DFT results

LAK run on sodium lead mercury chloride (Na2PbHgCl6) (R3, no. 146) finished: E_form = -1.54 eV/atom
vdW-DF-cx run on SrCu2O2 (I41/amd) finished: E_form = -1.46 eV/atom
BLYP run on Ag-Cu-Al compound Ag2CuAl (P4mm, no. 99) finished: E_form = -0.06 eV/atom
GGA-PBEsol run on Zr-Ti-Mn-Rh compound Zr2Ti2Mn3Rh (P4mm, no. 99), (2,2) superlattice finished: E_form = -0.34 eV/atom
r2SCAN-L run on titanium palladium antimonide (Ti2PdSb3) (P-4m2, no. 115) finished: E_form = -0.39 eV/atom
r2SCAN+rVV10 run on sodium gadolinium bromide (Na3GdBr6) (P21/c, no. 14) finished: E_form = -1.91 eV/atom
r²SCAN run on Sc5AsSe4 (Immm) finished: E_form = -1.79 eV/atom
r²SCAN run on PdPtAuAl (P4mm) finished: E_form = -0.65 eV/atom
GGA-PBEsol run on Nb8Pd (I4/mmm) finished: E_form = -0.09 eV/atom
r²SCAN run on Au-In-Al compound Au5In2Al (Cm, no. 8) finished: E_form = -0.20 eV/atom
r²SCAN run on Na2BaP2O7 (R32, no. 155) finished: E_form = -2.60 eV/atom
r²SCAN run on Mn-Pd-Ag compound MnPd9Ag2 (P4/mmm, no. 123) finished: E_form = -0.15 eV/atom
LDA run on Ba-Au-Zn-Ga compound BaAuZnGa2 (I-4m2, no. 119) finished: E_form = -0.47 eV/atom
MACE-MPA-0 (machine-learned potential) run on ZrTiMn2Co2Ga2 (P-4m2, no. 115), (1,1) superlattice finished: E_form = -0.32 eV/atom
r2SCAN+rVV10 run on molybdenum rhodium phosphide (MoRhP) (Pnma, no. 62) finished: E_form = -0.66 eV/atom
r²SCAN run on θ-TaN (P-6m2, no. 187) finished: E_form = -1.33 eV/atom [measured: TaN (hexagonal): formation enthalpy -1.3 eV/atom (298 K)]
PET-OMat-S (machine-learned potential) run on palladium silver antimonide (Pd5Ag2Sb) (I4/mmm, no. 139) finished: E_form = -0.25 eV/atom
r2SCAN+rVV10 run on barium aluminum antimonide (Ba6AlSb2) (P-62m, no. 189) finished: E_form = -0.78 eV/atom
r²SCAN run on Cs2SrSn2SeS3 (Cm, no. 8) finished: E_form = -1.29 eV/atom
r²SCAN run on rhodium beryllium arsenide (Rh3Be2As) (P-3m1, no. 164) finished: E_form = -0.55 eV/atom
r²SCAN run on Sc-Ta-Pt compound Sc2TaPt9 (P4/mmm, no. 123) finished: E_form = -1.02 eV/atom
r2SCAN+U+rVV10 run on AgMnBr3 (C2/m) finished: E_form = -0.90 eV/atom
r²SCAN run on PbSnTeSe (R3m, no. 160) finished: E_form = -0.45 eV/atom
r2SCANh run on Pb16PdZr3Ti12O48 (Pm, no. 6) finished: E_form = -2.45 eV/atom
r²SCAN run on lanthanum chromium nitride (La3Cr2N6) (I4/mmm, no. 139) finished: E_form = -1.19 eV/atom
r²SCAN run on sodium aluminum oxide (NaAlO2) (Pna21, no. 33) finished: E_form = -2.81 eV/atom [measured: formation enthalpy -1133 kJ/mol (298 K)]
r²SCAN run on Sr2CuAl7 (P-4m2) finished: E_form = -0.25 eV/atom
vdW-DF3-opt2 run on Ga3SiAsTeSe2 (P3m1, no. 156) finished: E_form = -0.34 eV/atom
r2SCAN+rVV10 run on Ca-Rh-Cu-Zn compound Ca4Rh2CuZn (P-6m2, no. 187) finished: E_form = -0.27 eV/atom
r2SCAN+rVV10 run on Cs5AuO2(CO3) (Pmm2, no. 25) finished: E_form = -1.50 eV/atom
r²SCAN run on Ca-Ir compound Ca2Ir (C2/m, no. 12) finished: E_form = -0.33 eV/atom
r²SCAN run on chalcopyrite MgSiN2 finished: E_form = -1.34 eV/atom